DFT results

## tetragonal Ta4Ru5Zn in P4/mmm, tetragonal
DFT (r2SCAN) results
tantalum 5d occupation number per atom: 3.8
Ta 5d-band center vs. E_F (occupied states): -3.79 eV
ruthenium 4d occupation number per atom: 7.4
Ru 4d-band center vs. E_F (occupied states): -3.48 eV
zinc 3d occupation number per atom: 10
Zn 3d-band center vs. E_F (occupied states): -7.49 eV

## rhombohedral Cs4CdF6 in R-3c, rhombohedral
r2SCAN shifted to the HSE06 gap results
long-wavelength refractive index: 1.53
clamped-ion dielectric permittivity ε(∞): 2.34
n(589 nm): 1.54
Δn (long-wavelength limit): 0.001
optical birefringence at 589 nm: 0.002
Abbe number: 75

## amorphous ZrO2/BiLu interface
DFT (r2SCAN) results
remark: a learned potential made the glass
Φ_m,vac (separated metal slab): 3.383 eV
work of separation W_sep without relaxation: 2.541 J/m²

## monoclinic MgZn3O4 in Cm, monoclinic, Zn vacancy, Wyck. 2a, frac. coords. 0.5 0 0.49
r2SCAN with HSE06 band edges results
remark: further charges may be stable
no. of unpaired electrons for defect charge +2: 2
no. of unpaired electrons for defect charge -1: 1
no. of unpaired electrons for defect charge -2: 0.00

## orthorhombic Ba3CaTe4 in Cmmm, orthorhombic, neutral O in an interstitial position, 32-site supercell
DFT (r2SCAN) results
maximum change in position of a host atom: 0.512 Å

## rutile GeO2, migration of the Li interstitial, charge state +1
DFT (r2SCAN) results
remark: this method missed its lab check
migration barrier along [0 0 1]: 0.00 eV

## antiperovskite Sc3InN in Pm-3m, cubic
derived from r2SCAN and from the RPA on formation and cohesion (on r2SCAN's orbitals) results
RPA–DFT formation energy discrepancy: 0.111 eV per atom

## Y6N5 in C2/m
DFT (r2SCAN) results
L* (CIELAB colour): 52
CIELAB a* (+ red, − green): 1
CIELAB b*: -6
CIELAB chroma C*: 6